Within HSE06, CuPt-ordered In0.5Ga0.5P is found to have a valence-band Nv*K* at the HSE06 level of 1.2, a smallest principal hole effective mass (HSE06) of 0.36 m₀, a HSE06-calculated hole mass mh along the highest-mass direction of 1.26 m₀, a minimum vertical separation between the two highest valence bands near the VBM (HSE06) of 0.07 eV, an assured hole complexity factor calculated with the HSE06 hybrid functional of 1.2 and an assured HSE06 hole DOS effective mass of 0.54 m₀.